Calculated properties

r²SCAN predicts that KHgCO3F in #187 has a cell volume (7 atoms) of 103.5 Å³ and a volume per atom of 14.78 Å³.